{"formula": "NiLuB₄", "sg": "Pbam, no. 55", "xc": "DFT (r2SCAN)", "real part ε1 of the complex permittivity for 633 nm light": 3.1, "Im(ε) at 633 nm": 12}
{"formula": "Pt₂Ni₃La", "sg": "P6/mmm, no. 191", "xc": "DFT (r2SCAN)", "real part ε1 of the complex permittivity for 633 nm light": -6.4, "Im(ε) at 633 nm": 24}
{"formula": "La₆AsP₅", "sg": "C2/m, no. 12", "xc": "r2SCAN+rVV10", "real part ε1 of the complex permittivity for 633 nm light": 8.2, "Im(ε) at 633 nm": 8.3}
{"formula": "HfPt4Cu3", "sg": "I4/mmm", "xc": "DFT (r2SCAN)", "real part ε1 of the complex permittivity for 633 nm light": 4.7, "Im(ε) at 633 nm": 22}
{"formula": "Mn₂Nd₂BaO₇", "sg": "I4/mmm, no. 139", "xc": "r2SCAN+U", "real part ε1 of the complex permittivity for 633 nm light": 1.6, "Im(ε) at 633 nm": 2.7}
{"formula": "SnTeI6", "sg": "C2/m", "xc": "r2SCAN+rVV10", "real part ε1 of the complex permittivity for 633 nm light": 6.4, "Im(ε) at 633 nm": 5.4}
{"formula": "PtIr₂RuLa₆", "sg": "R3, no. 146", "xc": "DFT (r2SCAN)", "real part ε1 of the complex permittivity for 633 nm light": 4.6, "Im(ε) at 633 nm": 18}
{"formula": "Ag₅SeO₄F₂", "sg": "Amm2, no. 38", "xc": "DFT (r2SCAN)", "real part ε1 of the complex permittivity for 633 nm light": 1.5, "Im(ε) at 633 nm": 0.78}